First-principles data

wurtzite SeZn by r2SCAN => elastic modulus c11 107 GPa, elastic modulus c12 49.0 GPa, elastic modulus c13 36.5 GPa, elastic modulus c33 127 GPa, elastic modulus c44 24.7 GPa
hexagonal AgCuO₄Sc₂ (P-6m2) by r2SCAN => elastic modulus c11 221 GPa, elastic modulus c12 70.6 GPa, elastic modulus c13 94.3 GPa, elastic modulus c33 373 GPa, elastic modulus c44 14.1 GPa
ZrRh2In2 (P-3m1) by r2SCAN => elastic modulus c11 197 GPa, elastic modulus c12 112 GPa, elastic modulus c13 102 GPa, elastic modulus c33 213 GPa, elastic modulus c44 46.9 GPa, elastic modulus c14 4.0 GPa
half-Heusler CoSbTi (F-43m) by r2SCAN => elastic modulus c11 290 GPa, elastic modulus c12 87.2 GPa, elastic modulus c44 75.4 GPa
Sc3InS6 (R3) by r2SCAN => elastic modulus c15 -3.8 GPa
triclinic C₁₄H₁₆N₂S (P-1) by r2SCAN+rVV10 => elastic modulus c11 13.9 GPa, elastic modulus c12 4.9 GPa, elastic modulus c13 9.0 GPa, elastic modulus c22 19.8 GPa, elastic modulus c23 8.2 GPa, elastic modulus c33 14.5 GPa
LaVO3 (P21/c) by r2SCAN+U => elastic modulus c55 86.7 GPa
monoclinic IrZr₅ (C2/m) by r2SCAN => elastic modulus c46 -15.4 GPa
monoclinic GeP₂S₃Y₆ (C2/m) by r2SCAN => elastic modulus c11 193 GPa, elastic modulus c12 32.5 GPa, elastic modulus c13 33.5 GPa, elastic modulus c22 165 GPa, elastic modulus c23 68.5 GPa, elastic modulus c33 159 GPa
WCo6Al5 (Cmmm) by r2SCAN => elastic modulus c44 139 GPa, elastic modulus c55 148 GPa, elastic modulus c66 82.7 GPa
orthorhombic Pd₄Si₄Sr₃ (Immm) by r2SCAN => elastic modulus c11 146 GPa, elastic modulus c12 47.7 GPa, elastic modulus c13 76.1 GPa, elastic modulus c22 118 GPa, elastic modulus c23 62.3 GPa, elastic modulus c33 155 GPa
Heusler Ag₂InNd by r2SCAN => elastic modulus c11 101 GPa, elastic modulus c12 68.4 GPa, elastic modulus c44 32.8 GPa
Ba2ZnGaN (P21/m) by r2SCAN+rVV10 => elastic modulus c11 59.7 GPa, elastic modulus c12 27.6 GPa, elastic modulus c13 28.1 GPa, elastic modulus c22 58.7 GPa, elastic modulus c23 28.3 GPa, elastic modulus c33 56.8 GPa
monoclinic Br₅Ce₂ (P2₁/m) by r2SCAN+U => elastic modulus c11 28.3 GPa, elastic modulus c12 14.7 GPa, elastic modulus c13 13.7 GPa, elastic modulus c22 46.3 GPa, elastic modulus c23 16.8 GPa, elastic modulus c33 38.5 GPa
monoclinic Ba₂BiO₄ (C2) by r2SCAN => elastic modulus c11 164 GPa, elastic modulus c12 64.3 GPa, elastic modulus c13 63.6 GPa, elastic modulus c22 121 GPa, elastic modulus c23 71.6 GPa, elastic modulus c33 122 GPa
monoclinic As₈CoRu₃ (P2/m) by r2SCAN => elastic modulus c44 77.9 GPa, elastic modulus c55 145 GPa, elastic modulus c66 142 GPa, elastic modulus c15 -5.4 GPa, elastic modulus c25 0.2 GPa, elastic modulus c35 5.9 GPa
hexagonal AlHf₆Sn₂ (P-62m) by r2SCAN => elastic modulus c11 218 GPa, elastic modulus c12 78.2 GPa, elastic modulus c13 89.2 GPa, elastic modulus c33 148 GPa, elastic modulus c44 80.8 GPa
cubic AlCoCuZr (F-43m) by r2SCAN => elastic modulus c11 212 GPa, elastic modulus c12 105 GPa, elastic modulus c44 82.2 GPa
rhombohedral AuGa₄Pd₃ (R3) by r2SCAN => elastic modulus c15 3.6 GPa
monoclinic Fe₂Na₃O₆Sb (C2/m) by r2SCAN+U => elastic modulus c11 216 GPa, elastic modulus c12 80.1 GPa, elastic modulus c13 47.0 GPa, elastic modulus c22 251 GPa, elastic modulus c23 43.2 GPa, elastic modulus c33 174 GPa
orthorhombic BaIn₂Mg₅ (Immm) by r2SCAN => elastic modulus c44 12.9 GPa, elastic modulus c55 32.7 GPa, elastic modulus c66 29.8 GPa
Sc4MgAg2Zn (R-3m) by r2SCAN => elastic modulus c11 133 GPa, elastic modulus c12 56.2 GPa, elastic modulus c13 39.7 GPa, elastic modulus c33 146 GPa, elastic modulus c44 27.0 GPa, elastic modulus c14 -11.7 GPa
tetragonal Ge₄Ni₃RuY₂ (P-4m2) by r2SCAN => elastic modulus c11 233 GPa, elastic modulus c12 82.3 GPa, elastic modulus c13 107 GPa, elastic modulus c33 217 GPa, elastic modulus c44 77.3 GPa, elastic modulus c66 68.5 GPa
orthorhombic Al₆Ni₅ (Immm) by r2SCAN => elastic modulus c44 107 GPa, elastic modulus c55 62.9 GPa, elastic modulus c66 112 GPa